Task: estimate the DFT (PBE) result for Ni<sub>4</sub>TiSiO<sub>8</sub> (F-43m, No. 216) (remark: another spin order may be lower).
Answer: net moment 8.00 μB/formula unit

Q: What does r2SCAN+SOC give for FeRhCoSi (F-43m, No. 216)?
A: The total spin moment is 5.56 μB per formula unit.

Task: estimate the DFT (LDA) result for TiAgAuGa (P4/nmm, No. 129).
Answer: total magnetic moment per formula unit 0.14 μB

Task: estimate the DFT (r2SCAN) result for RhSnSbO<sub>6</sub> (Pc, No. 7).
Answer: total spin moment 0.00 μB per formula unit

Task: estimate the DFT (r2SCAN) result for RhIrP (F-43m).
Answer: total magnetic moment 0.00 μB per formula unit

Task: estimate the DFT (r2SCAN) result for Lu2MnIr4As3 (P-4m2) (remark: not the ground state).
Answer: total magnetic moment 3.59 μB per formula unit

Task: estimate the DFT (PBEsol) result for ZrTaN<sub>3</sub> (Cmcm, No. 63).
Answer: magnetic moment 0.00 μB per formula unit

Q: What does r2SCAN+rVV10 give for PbBiTe<sub>4</sub> (P2/m, No. 10)?
A: The net moment is 0.00 μB/formula unit.

Task: estimate the hybrid DFT (HSE06) result for Lu<sub>3</sub>O<sub>4</sub>I (P4/mmm, No. 123).
Answer: magnetic moment per formula unit 0.00 μB

Q: What does DFT (PBEsol) give for Li<sub>4</sub>MnVP<sub>3</sub>O<sub>12</sub> (P1, No. 1) (remark: another spin order may be lower)?
A: The total magnetic moment is 7.00 μB per formula unit.

Q: What does r2SCAN+rVV10 give for BaCdOSe (P63mc)?
A: The total magnetic moment is 0.00 μB per formula unit.

Task: estimate the DFT (PBE) result for BiRuO<sub>3</sub> (R3m, No. 160).
Answer: net moment per formula unit 0.37 μB

Q: What does DFT (r2SCAN) give for Ba2CrRuO6 (R-3m)?
A: The net moment per formula unit is 0.00 μB.

Task: estimate the r2SCAN+rVV10 result for NbCo<sub>2</sub>As<sub>3</sub> (Pmn2<sub>1</sub>, No. 31) (remark: the magnetic order is undecided).
Answer: net moment 0.51 μB/formula unit

Q: What does hybrid DFT (HSE06) give for YMnFeSi<sub>2</sub> (I-4m2, No. 119) (remark: other calculations of this phase find no net moment)?
A: The total spin moment is 5.37 μB/formula unit.

Q: What does DFT (r2SCAN) give for TiTlPb (Fddd) (remark: the magnetic order is undecided)?
A: The net moment is 0.00 μB/formula unit.

Task: estimate the DFT (r2SCAN) result for CsLu<sub>9</sub>In<sub>8</sub>Se<sub>18</sub> (C2/m, No. 12).
Answer: net magnetic moment 0.00 μB/formula unit

Q: What does DFT (r2SCAN) give for Hf<sub>11</sub>Zr<sub>4</sub>C<sub>8</sub> (P3m1, No. 156) (remark: the magnetic order is undecided)?
A: The net moment per formula unit is 0.38 μB.

Task: estimate the r2SCAN+U result for CeCr(BO3)2 (R-3).
Answer: total spin moment 4.0 μB/formula unit

Task: estimate the r2SCAN+U result for Ba<sub>2</sub>BiGaO<sub>5</sub> (P2<sub>1</sub>, No. 4).
Answer: total magnetic moment 0.00 μB/formula unit

Task: estimate the DFT (r2SCAN) result for MnCoGe (P4/nmm, No. 129).
Answer: magnetic moment per formula unit 0.00 μB

Task: estimate the r2SCAN+rVV10 result for Tm2OS2 (P21/c) (remark: 4f moments left out).
Answer: total spin moment 0.00 μB per formula unit

Task: estimate the DFT (r2SCAN) result for inverse spinel NiGa<sub>2</sub>O<sub>4</sub> (Imma, No. 74).
Answer: total magnetic moment per formula unit 0.00 μB

Task: estimate the r2SCAN+rVV10 result for KBa<sub>2</sub>Te<sub>2</sub> (P4/nmm, No. 129).
Answer: total magnetic moment 0.00 μB per formula unit

Q: What does HSEsol give for GdAg<sub>4</sub>Ir<sub>3</sub>(SO<sub>4</sub>)<sub>8</sub> (C2/m, No. 12) (remark: the magnetic order is undecided)?
A: The total magnetization per formula unit is 7.00 Bohr magnetons.

Q: What does DFT (r2SCAN) give for Sc<sub>15</sub>OsMo<sub>8</sub>O<sub>48</sub> (Fmm2, No. 42) (remark: the magnetic order is undecided)?
A: The magnetic moment is 1.00 μB per formula unit.

Task: estimate the optB86b-vdW result for Hg(SCN)2 (C2/m).
Answer: total spin moment 0.00 μB per formula unit

Task: estimate the r2SCAN+rVV10 result for Zr<sub>2</sub>N<sub>2</sub>ICl (P2/m, No. 10).
Answer: magnetic moment 0.00 μB per formula unit

Task: estimate the DFT (r2SCAN) result for Cu<sub>3</sub>NbTe<sub>2</sub>Se<sub>2</sub> (Cmm2, No. 35).
Answer: magnetic moment 0.00 μB per formula unit

Q: What does r2SCAN+rVV10 give for RbGe3As3 (Pnma)?
A: The total magnetization per formula unit is 0.00 Bohr magnetons.

Q: What does DFT (r2SCAN) give for Nb<sub>12</sub>CrGa<sub>5</sub>C<sub>6</sub> (Amm2, No. 38)?
A: The total magnetic moment is 0.00 μB/formula unit.

Q: What does DFT (PBEsol) give for VFeSb (P6<sub>3</sub>/mmc, No. 194) (remark: other calculations of this phase find no net moment)?
A: The magnetic moment is 0.54 μB per formula unit.